With r2SCAN, we obtain for tetragonal Mg2P2Pd5 (P4/mmm) an elastic constant (C11) of 199 GPa, an elastic constant (C12) of 85.1 GPa, an elastic constant (C13) of 124 GPa, an elastic constant (C33) of 205 GPa, an elastic constant (C44) of 56.6 GPa and an elastic constant (C66) of 43.7 GPa.